Calculated properties

Q: What does r2SCAN with HSE06 band edges give for the point defect K_i in KSc2F7 [#65] (in the growth regime where the defect forms most readily) (remark: further charges may be stable)?
A: The E_form at the VBM (q = +1) is -6.46 eV.

Q: What does r2SCAN with HSE06 band edges give for the point defect Vac_S in CdZn2S3 [#9] (4a position (0.14, 0.26, 0.87), optimal growth conditions for forming this defect) (remark: further charges may be stable)?
A: The E_form at the VBM (q = +2) is -1.02 eV, the E_form at the VBM (q = +1) is 0.77 eV and the E_form at the VBM (q = 0) is 2.00 eV.

Q: What does r2SCAN+rVV10 with HSE06 band edges give for the point defect Ca_Mg in CaMg2Bi2 [#164] (in the growth regime where the defect forms most readily)?
A: The E_form at the VBM (q = 0) is 0.43 eV.

Task: estimate the r2SCAN with HSE06 band edges result for the point defect Li_i in K3P6N11 [#213] (in equilibrium with the competing phases the host would decompose into) (remark: further charges may be stable).
Answer: E_form at the VBM (q = +1) -0.99 eV

Q: What does r2SCAN with HSE06 band edges give for interstitial O in TiSn3O8 [Immm] (in the growth that favours it most) (remark: further charges may be stable)?
A: The E_form at the VBM (q = 0) is 3.33 eV, the E_form at the VBM (q = -1) is 6.42 eV and the E_form at the VBM (q = -2) is 8.71 eV.

Q: What does r2SCAN+rVV10 with HSE06 band edges give for the point defect Ga_Al in ordered AgGa0.5Al0.5Se2 [#82] (in the growth regime where the defect forms most readily)?
A: The E_form at the VBM (q = 0) is 0.01 eV.

Task: estimate the r2SCAN+rVV10 with HSE06 band edges result for the point defect S_O in strontium selenite [#14] (Wyckoff position 4e (0.35, -0.06, 0.77), at the chemical potential limit most favorable to the defect) (remark: further charges may be stable).
Answer: E_form at the VBM (q = +2) 2.16 eV, E_form at the VBM (q = +1) 2.31 eV and E_form at the VBM (q = 0) 3.33 eV

Task: estimate the r2SCAN with HSE06 band edges result for the point defect Bi_i in mullite-type Bi2Al4O9 (in the growth regime where the defect forms most readily) (remark: further charges may be stable).
Answer: E_form at the VBM (q = +3) -1.77 eV and E_form at the VBM (q = +1) 3.36 eV

Q: What does r2SCAN with HSE06 band edges give for the point defect C_O in tellurium trioxide [#167] (in equilibrium with the competing phases the host would decompose into) (remark: further charges may be stable)?
A: The E_form at the VBM (q = +3) is 0.29 eV, the E_form at the VBM (q = +2) is 2.10 eV, the E_form at the VBM (q = +1) is 4.65 eV, the E_form at the VBM (q = 0) is 7.35 eV and the E_form at the VBM (q = -1) is 10.90 eV.

Task: estimate the r2SCAN+rVV10 with HSE06 band edges result for the point defect S_Se in Cd3SeS2 [#43] (in the growth regime where the defect forms most readily).
Answer: E_form at the VBM (q = +2) 0.96 eV and E_form at the VBM (q = 0) -0.02 eV

Q: What does r2SCAN+rVV10 with HSE06 band edges give for the point defect Vac_In in AgIn2SbTe2 [#36] (in the growth regime where the defect forms most readily) (remark: further charges may be stable)?
A: The E_form at the VBM (q = +1) is 1.62 eV, the E_form at the VBM (q = 0) is 1.03 eV, the E_form at the VBM (q = -1) is 1.10 eV, the E_form at the VBM (q = -2) is 1.36 eV and the E_form at the VBM (q = -3) is 2.12 eV.

Task: estimate the r2SCAN with HSE06 band edges result for the point defect O_F in AgBi4F13 [#82] (2c position, (x, y, z) = (0, 0.5, 0.25), growth chemical potentials minimizing the defect's E_form) (remark: further charges may be stable).
Answer: E_form at the VBM (q = +1) 2.17 eV and E_form at the VBM (q = -1) 2.83 eV

Q: What does r2SCAN+rVV10 with HSE06 band edges give for the point defect H_i in anorpiment (arsenic trisulfide) [#2] (in the growth regime where the defect forms most readily)?
A: The E_form at the VBM (q = +1) is 0.17 eV, the E_form at the VBM (q = 0) is 1.57 eV and the E_form at the VBM (q = -1) is 3.17 eV.

Q: What does r2SCAN with HSE06 band edges give for the point defect Vac_Li in octalithium plumbate [#148] (Wyckoff position 18f (0.02, 0.37, 0.88), at the chemical potential limit most favorable to the defect) (remark: further charges may be stable)?
A: The E_form at the VBM (q = +1) is 1.92 eV, the E_form at the VBM (q = 0) is 1.56 eV and the E_form at the VBM (q = -1) is 2.70 eV.

Task: estimate the r2SCAN+rVV10 with HSE06 band edges result for the point defect Zn_Se in Y2ZnSe4 [#227] (in the growth regime where the defect forms most readily).
Answer: E_form at the VBM (q = +2) -0.16 eV, E_form at the VBM (q = +1) 0.84 eV and E_form at the VBM (q = 0) 1.89 eV

Q: What does r2SCAN with HSE06 band edges give for vanadium replacing Zn in ordered Ba1.5Sr0.5ZnWO6 [#160] (3a position (0, 0, 0.12), optimal growth conditions for forming this defect) (remark: further charges may be stable)?
A: The E_form at the VBM (q = +3) is -8.54 eV, the E_form at the VBM (q = +2) is -5.83 eV, the E_form at the VBM (q = +1) is -2.88 eV and the E_form at the VBM (q = 0) is 0.39 eV.

Task: estimate the r2SCAN with HSE06 band edges result for the point defect Vac_Se in ordered Cd0.2Zn0.8Se0.8S0.2 [#44] (Wyckoff position 4d (0, 0.3, 0.27), growth conditions most favorable for the defect) (remark: further charges may be stable).
Answer: E_form at the VBM (q = +2) -0.53 eV, E_form at the VBM (q = +1) 1.38 eV and E_form at the VBM (q = 0) 2.39 eV

Task: estimate the r2SCAN with HSE06 band edges result for La on Sr's site in Ruddlesden-Popper SrLa2Al2O7 [I4/mmm] (in the growth that favours it most) (remark: further charges may be stable).
Answer: E_form at the VBM (q = +1) -3.99 eV and E_form at the VBM (q = 0) 0.36 eV

Task: estimate the r2SCAN+rVV10 with HSE06 band edges result for the point defect Ge_Sc in Sc2GeSe4 [#227] (in the growth regime where the defect forms most readily).
Answer: E_form at the VBM (q = -1) 0.41 eV

Q: What does r2SCAN+rVV10 with HSE06 band edges give for S vacancy in W3Se4S2 [P-6m2] (in the growth that favours it most) (remark: further charges may be stable; The perfect crystal gains by a distortion that a defect or a carrier set off in another calculation, so it is probably unstable at 0 K, and these numbers are for the undistorted form)?
A: The E_form at the VBM (q = 0) is 2.34 eV, the E_form at the VBM (q = -1) is 3.24 eV and the E_form at the VBM (q = -2) is 4.92 eV.

Q: What does r2SCAN with HSE06 band edges give for Mg vacancy in BaMgAsF [P4/nmm] (in the growth that favours it most) (remark: further charges may be stable)?
A: The E_form at the VBM (q = +2) is 1.62 eV, the E_form at the VBM (q = 0) is 2.44 eV, the E_form at the VBM (q = -1) is 2.64 eV and the E_form at the VBM (q = -2) is 3.39 eV.

Q: What does r2SCAN+rVV10 with HSE06 band edges give for the point defect Se_Te in Zn3Te2Se [#9] (4a position (0.39, 0.25, 0.64), optimal growth conditions for forming this defect)?
A: The E_form at the VBM (q = 0) is 0.04 eV.

Task: estimate the r2SCAN+rVV10 with HSE06 band edges result for Bi vacancy in Na3Bi [P-3c1] (in the growth that favours it most) (remark: further charges may be stable).
Answer: E_form at the VBM (q = +3) -0.10 eV and E_form at the VBM (q = +2) -0.42 eV

Q: What does r2SCAN with HSE06 band edges give for Sr on Ag's site in AgCuAl2S4 [I-42m] (in the growth that favours it most)?
A: The E_form at the VBM (q = +1) is 1.15 eV, the E_form at the VBM (q = 0) is 3.67 eV and the E_form at the VBM (q = -1) is 6.58 eV.

Q: What does r2SCAN with HSE06 band edges give for the point defect Hf_Sr in alpha-NaFeO2-type SrHfN2 [#166] (in the growth regime where the defect forms most readily) (remark: further charges may be stable)?
A: The E_form at the VBM (q = +2) is -2.40 eV.

Task: estimate the r2SCAN+rVV10 with HSE06 band edges result for the point defect Cl_Se in AgAuTeSe3 [#11] (Wyckoff position 2e (0.4, 0.25, 0.35), at the chemical potential limit most favorable to the defect) (remark: further charges may be stable).
Answer: E_form at the VBM (q = +1) 1.06 eV and E_form at the VBM (q = 0) 1.26 eV

Task: estimate the r2SCAN+rVV10 with HSE06 band edges result for the point defect Cs_Pr in Cs3Pr2PmS6 [#12] (in the growth regime where the defect forms most readily) (remark: further charges may be stable).
Answer: E_form at the VBM (q = -1) 3.67 eV and E_form at the VBM (q = -2) 4.77 eV

Task: estimate the r2SCAN with HSE06 band edges result for Li on Ca's site in rock-salt CaO [Fm-3m] (in the growth that favours it most) (remark: further charges may be stable).
Answer: E_form at the VBM (q = +1) 2.37 eV, E_form at the VBM (q = 0) 1.68 eV and E_form at the VBM (q = -1) 2.57 eV

Task: estimate the r2SCAN with HSE06 band edges result for the point defect P_Si in 10H-silicon carbide [#156] (Wyckoff 1c, x = 2/3, y = 1/3, z = 0.7, under growth conditions that most favour this defect).
Answer: E_form at the VBM (q = +1) -1.37 eV and E_form at the VBM (q = 0) 1.47 eV

Q: What does r2SCAN+rVV10 with HSE06 band edges give for the point defect Se_W in ordered W0.5Mo0.5Se2 [#187] (in the growth regime where the defect forms most readily) (remark: further charges may be stable)?
A: The E_form at the VBM (q = +2) is 3.38 eV, the E_form at the VBM (q = +1) is 3.10 eV, the E_form at the VBM (q = 0) is 3.03 eV and the E_form at the VBM (q = -1) is 3.91 eV.

Task: estimate the r2SCAN with HSE06 band edges result for the point defect Zn_Cu in kesterite-type CZTS (2c position, (x, y, z) = (0, 0.5, 0.25), growth chemical potentials minimizing the defect's E_form) (remark: further charges may be stable).
Answer: E_form at the VBM (q = +1) -0.22 eV and E_form at the VBM (q = 0) 1.07 eV

Q: What does r2SCAN+rVV10 with HSE06 band edges give for V on Ge's site in Ge4Se3S [P-1] (site 2i at 0.24 0.62 0.62, in the growth that favours it most)?
A: The E_form at the VBM (q = +1) is 1.44 eV, the E_form at the VBM (q = 0) is 1.41 eV and the E_form at the VBM (q = -1) is 2.93 eV.